r2SCAN+rVV10 predicts that BiF5 [I4/m] has a gap slope with pressure of -45.4 meV/GPa, a calculated gap slope with log volume of 1.01 eV, a calculated least direct gap slope with log volume of 1.67 eV and a hydrostatic bulk modulus of 22.1 GPa.
r2SCAN+U predicts that CoLa2CaO6 [P-1] has a gap slope with pressure of -10.0 meV/GPa, a calculated gap slope with log volume of 1.40 eV, a calculated least direct gap slope with log volume of 1.48 eV, a log moment slope with log volume of 1.48 and a hydrostatic bulk modulus of 140 GPa.
DFT (r2SCAN) gives PtSnO4 [Cmmm] a gap slope with pressure of 31.5 meV/GPa, a calculated gap slope with log volume of -7.16 eV, a calculated least direct gap slope with log volume of -7.16 eV and a hydrostatic bulk modulus of 227 GPa.
r2SCAN+rVV10 gives SnBaTe2 [P2_1/c] a gap slope with pressure of -207 meV/GPa, a calculated gap slope with log volume of 3.35 eV, a calculated least direct gap slope with log volume of 2.29 eV and a hydrostatic bulk modulus of 16.2 GPa.
r2SCAN+U predicts that Ca8Fe5Al3O20 [P1] has a gap slope with pressure of -25.2 meV/GPa, a calculated gap slope with log volume of 3.60 eV, a calculated least direct gap slope with log volume of 3.61 eV, a log moment slope with log volume of 0.04 and a hydrostatic bulk modulus of 143 GPa.
DFT (r2SCAN) gives Ce3ThO8 [Pm-3m] a gap slope with pressure of 15.3 meV/GPa, a calculated gap slope with log volume of -2.94 eV, a calculated least direct gap slope with log volume of -3.13 eV and a hydrostatic bulk modulus of 193 GPa.
DFT (r2SCAN) predicts that RuYF6 [C2/m] has a gap slope with pressure of 16.4 meV/GPa, a calculated gap slope with log volume of -0.23 eV, a calculated least direct gap slope with log volume of -0.23 eV, a log moment slope with log volume of 0.01 and a hydrostatic bulk modulus of 14.0 GPa.
DFT (r2SCAN) predicts that Sc4Y2S9 [P-3c1] has a gap slope with pressure of -8.3 meV/GPa, a calculated gap slope with log volume of 0.69 eV, a calculated least direct gap slope with log volume of 0.47 eV and a hydrostatic bulk modulus of 82.5 GPa.
r2SCAN+U gives Mn4(P4O13)(PO4)(P2O7) [P-1] a gap slope with pressure of -8.1 meV/GPa, a calculated gap slope with log volume of 0.57 eV, a calculated least direct gap slope with log volume of 0.63 eV, a log moment slope with log volume of 0.14 and a hydrostatic bulk modulus of 70.6 GPa.
DFT (r2SCAN) predicts that ZnCdMg30O32 [P4/mmm] has a gap slope with pressure of 46.6 meV/GPa, a calculated gap slope with log volume of -7.76 eV and a hydrostatic bulk modulus of 166 GPa.
DFT (r2SCAN) gives RhNa3H6 [Pnma] a gap slope with pressure of 35.7 meV/GPa, a calculated gap slope with log volume of -1.08 eV, a calculated least direct gap slope with log volume of -1.08 eV and a hydrostatic bulk modulus of 30.3 GPa.
r2SCAN+rVV10 predicts that C5H7CdCl2N3O3 [P-1] has a gap slope with pressure of -119 meV/GPa, a calculated gap slope with log volume of 2.05 eV, a calculated least direct gap slope with log volume of 1.96 eV and a hydrostatic bulk modulus of 17.3 GPa.
DFT (r2SCAN) predicts that PbRb2F6 [P-3m1] has a gap slope with pressure of 11.8 meV/GPa, a calculated gap slope with log volume of -0.33 eV, a calculated least direct gap slope with log volume of -0.60 eV and a hydrostatic bulk modulus of 27.6 GPa.
DFT (r2SCAN) predicts that CaAg5F8 [I-4] has a gap slope with pressure of 7.8 meV/GPa, a calculated gap slope with log volume of -0.44 eV, a log moment slope with log volume of 0.06 and a hydrostatic bulk modulus of 56.8 GPa.
DFT (r2SCAN) gives LaWO4F [C2/m] a gap slope with pressure of -3.3 meV/GPa, a calculated gap slope with log volume of 0.21 eV and a hydrostatic bulk modulus of 63.4 GPa.
DFT (r2SCAN) gives BaC2O2N2 [R-3c] a gap slope with pressure of 9.8 meV/GPa, a calculated gap slope with log volume of -0.41 eV, a calculated least direct gap slope with log volume of -0.32 eV and a hydrostatic bulk modulus of 42.1 GPa.
r2SCAN+U gives Zn2MnSiO4(OH)2 [P21/c] a gap slope with pressure of -23.8 meV/GPa, a calculated gap slope with log volume of 1.92 eV, a calculated least direct gap slope with log volume of 1.87 eV, a log moment slope with log volume of 0.04 and a hydrostatic bulk modulus of 80.9 GPa.
DFT (r2SCAN) gives Cu2InAlSe4 [I-4] a gap slope with pressure of 59.4 meV/GPa, a calculated gap slope with log volume of -3.94 eV, a calculated least direct gap slope with log volume of -3.94 eV and a hydrostatic bulk modulus of 66.3 GPa.
r2SCAN+rVV10 predicts that VS3 [P2_1/m] has a gap slope with pressure of -40.7 meV/GPa, a calculated gap slope with log volume of 1.58 eV, a calculated least direct gap slope with log volume of 0.87 eV, a log moment slope with log volume of 0.54 and a hydrostatic bulk modulus of 38.9 GPa.
r2SCAN+rVV10 gives AlAgSiTe4 [I-4] a gap slope with pressure of -103 meV/GPa, a calculated gap slope with log volume of 3.59 eV, a calculated least direct gap slope with log volume of 0.55 eV and a hydrostatic bulk modulus of 35.0 GPa.
DFT (r2SCAN) predicts that Au3Tb3Sb4 [I-43d] (remark: 4f levels left out) has a gap slope with pressure of -2.4 meV/GPa, a calculated gap slope with log volume of 0.21 eV, a calculated least direct gap slope with log volume of -1.33 eV and a hydrostatic bulk modulus of 87.8 GPa.
DFT (r2SCAN) gives ZnNd2BaO5 [I4/mcm] (remark: 4f levels left out) a gap slope with pressure of -8.0 meV/GPa, a calculated gap slope with log volume of 1.03 eV, a calculated least direct gap slope with log volume of 0.02 eV and a hydrostatic bulk modulus of 128 GPa.
r2SCAN+U predicts that Ti2Fe4O9 [P-1] has a gap slope with pressure of -10.0 meV/GPa, a calculated gap slope with log volume of 1.91 eV, a calculated least direct gap slope with log volume of 1.64 eV, a log moment slope with log volume of 0.08 and a hydrostatic bulk modulus of 191 GPa.
DFT (r2SCAN) gives AlMgY3S7 [P6_3] a gap slope with pressure of -4.7 meV/GPa, a calculated gap slope with log volume of 0.29 eV, a calculated least direct gap slope with log volume of -0.17 eV and a hydrostatic bulk modulus of 61.3 GPa.
r2SCAN+rVV10 gives SnSeS [C2/m] a gap slope with pressure of -118 meV/GPa, a calculated gap slope with log volume of 2.81 eV, a calculated least direct gap slope with log volume of 2.48 eV and a hydrostatic bulk modulus of 23.7 GPa.
r2SCAN+rVV10 gives C15H15Br2Cu2N3O3 [P-1] a gap slope with pressure of -39.2 meV/GPa, a calculated gap slope with log volume of 0.58 eV, a calculated least direct gap slope with log volume of 0.58 eV and a hydrostatic bulk modulus of 14.8 GPa.
r2SCAN+rVV10 gives SrXe3F18P2 [C2/m] a gap slope with pressure of -6.5 meV/GPa, a calculated gap slope with log volume of 0.14 eV, a calculated least direct gap slope with log volume of 0.02 eV and a hydrostatic bulk modulus of 21.2 GPa.
r2SCAN+rVV10 gives C15H14Cl2CuN6O2 [P-1] a gap slope with pressure of 12.8 meV/GPa, a calculated gap slope with log volume of -0.16 eV, a calculated least direct gap slope with log volume of -0.40 eV and a hydrostatic bulk modulus of 12.4 GPa.
DFT (r2SCAN) gives NbLi4KO5 [P-1] a gap slope with pressure of 28.0 meV/GPa, a calculated gap slope with log volume of -2.01 eV, a calculated least direct gap slope with log volume of -1.49 eV and a hydrostatic bulk modulus of 72.0 GPa.
DFT (r2SCAN) gives TaAlO4 [C2/m] a gap slope with pressure of 6.8 meV/GPa, a calculated gap slope with log volume of -1.37 eV, a calculated least direct gap slope with log volume of -2.00 eV and a hydrostatic bulk modulus of 201 GPa.
DFT (r2SCAN) predicts that Bi6HfO8(PO4)2 [C2] has a gap slope with pressure of -10.9 meV/GPa, a calculated gap slope with log volume of 0.62 eV, a calculated least direct gap slope with log volume of 0.62 eV and a hydrostatic bulk modulus of 57.1 GPa.
r2SCAN+U predicts that MnPO4·H2O [C2/c] has a gap slope with pressure of -24.1 meV/GPa, a calculated gap slope with log volume of 1.56 eV, a calculated least direct gap slope with log volume of 1.47 eV, a log moment slope with log volume of 0.11 and a hydrostatic bulk modulus of 64.6 GPa.